Calculations on orthorhombic HfZnN₂ (Pna2₁) with DFT-HSE06 yield a cell volume V (Z = 4) of 215.8 Å³ and a volume per atom of 13.49 Å³.
Calculations on CaPd2GeSi (P4/nmm) with MACE-MPA-0 (machine-learned potential) yield a cell volume of 185.4 Å³ and a number of atoms in the cell of 10.
With DFT-r2SCAN, we obtain for CaMgS2 (R-3m) a unit cell volume (hexagonal axes, 12 atoms) of 243.0 Å³.
With DFT-r2SCAN, we obtain for tetragonal Fe₈B₃C (P422) a unit cell volume of 108.6 Å³ and a number of formula units Z of 1.